Q: What does r2SCAN+rVV10 give for potassium lead chloride (KPb2Cl5) (space group Cmmm)?
A: The formation energy is -1.56 eV/atom.